Calculated properties

compound  space group  system  method  remark  result
GaAlNAs  No. 156  at 3 GPa  r2SCAN+D3(BJ)-ATM  -  density of states within about 0.2 eV of the Fermi energy 0.109 states/eV per atom; direction-averaged Drude plasma frequency 2.328 eV; bare in-plane plasma frequency ω_p,ab 2.520 eV; free-carrier plasma energy in the c direction 1.884 eV; ρ × λ (directional average) 50.16 10⁻¹⁶ Ω m²; resistivity–mean free path product in the basal plane 40.28 10⁻¹⁶ Ω m²
Nb3Si2  No. 127  -  hybrid DFT (HSE06)  -  density of states within about 0.2 eV of the Fermi energy 0.463 states/eV per atom
ZrRhPtPd  No. 47  -  WC  -  density of states within about 0.2 eV of the Fermi energy 0.775 states/eV per atom; average Fermi velocity 3.313 10⁵ m/s
Ca2IrInO6  No. 12  -  DFT (PBEsol)  -  density of states within about 0.2 eV of the Fermi energy 0.492 states/eV per atom; largest single-site spin moment (m_max) 1.049 μ_B
CeOs2Si2  I4/mmm  (100) surface, 4.2 Å film  DFT (r2SCAN)  doubtful  density of states within about 0.2 eV of the Fermi energy 0.901 states/eV per atom
SbGa3P2As2  No. 8  -  DFT (PBEsol)  -  density of states within about 0.2 eV of the Fermi energy 0.076 states/eV per atom
Ti2InN MAX phase(10-10) surface  -  5.3 Å slab  DFT (PBEsol)  -  density of states within about 0.2 eV of the Fermi energy 0.889 states/eV per atom
WZrS4  No. 35  -  vdW-DF3-opt1  -  density of states within about 0.2 eV of the Fermi energy 0.615 states/eV per atom
MgCuTe2  No. 38  in the unit cell of MgAgTe2  DFT-LDA  -  density of states within about 0.2 eV of the Fermi energy 0.474 states/eV per atom; average Fermi velocity 4.659 10⁵ m/s
W2CoPt2Ni  No. 99  -  DFT-LDA  -  density of states within about 0.2 eV of the Fermi energy 1.096 states/eV per atom; spin polarisation near the Fermi level -47.07 %; largest single-site spin moment (m_max) 1.825 μ_B
MoPt  No. 51  +3% biaxial strain parallel to (001)  r2SCAN+rVV10  -  density of states within about 0.2 eV of the Fermi energy 0.764 states/eV per atom; average Fermi velocity 3.529 10⁵ m/s
Ir8Al(001) surface  No. 139  5.8 Å slab  DFT (PBEsol)  -  density of states within about 0.2 eV of the Fermi energy 1.375 states/eV per atom
In4NP2As  Pmm2  -  DFT-LDA  -  density of states within about 0.2 eV of the Fermi energy 0.034 states/eV per atom
Ru2PtPdNi4  Pmm2  +2% biaxial strain in the (010) plane  DFT (PBEsol)  -  density of states within about 0.2 eV of the Fermi energy 1.766 states/eV per atom; E(ε) − E(0) 8.613 meV atom⁻¹; mean in-plane stress (negative in compression) 5.513 GPa
Cr3Cu  No. 65  -  rev-vdW-DF2  -  density of states within about 0.2 eV of the Fermi energy 0.842 states/eV per atom; average Fermi velocity 3.689 10⁵ m/s
Sn3Si6C  No. 44  at 2 GPa  DFT (PBEsol)  -  density of states within about 0.2 eV of the Fermi energy 0.137 states/eV per atom
PtAu5  Cmmm  (010) surface, 11.9 Å film  HSE03  doubtful: the k-mesh, or the interpolation on it, may be too coarse  density of states within about 0.2 eV of the Fermi energy 0.286 states/eV per atom
MoNbAs3  C2/m  -  GAM  -  density of states within about 0.2 eV of the Fermi energy 0.470 states/eV per atom
Mo5W4  No. 164  -  SCAN  -  density of states within about 0.2 eV of the Fermi energy 0.499 states/eV per atom
BaMgPdAl(11-20) surface  No. 160  11.2 Å slab  hybrid DFT (HSE06)  -  density of states within about 0.2 eV of the Fermi energy 0.612 states/eV per atom
SrTaB4  No. 191  -  DFT (PBEsol)  -  density of states within about 0.2 eV of the Fermi energy 0.269 states/eV per atom
PtSi4C4Sn  No. 156  +0.5% biaxial strain parallel to (11-20)  BLYP  -  density of states within about 0.2 eV of the Fermi energy 0.144 states/eV per atom; E(ε) − E(0) 0.687 meV atom⁻¹; mean in-plane stress (negative in compression) 1.708 GPa
LaAu4Al3  No. 123  -  TM  -  density of states within about 0.2 eV of the Fermi energy 0.547 states/eV per atom
MnFe2Ni(100) surface  No. 139  6.9 Å slab  DFT (PBEsol)  doubtful  density of states within about 0.2 eV of the Fermi energy 1.138 states/eV per atom; spin polarisation near the Fermi level -30.62 %; largest single-site spin moment (m_max) 3.193 μ_B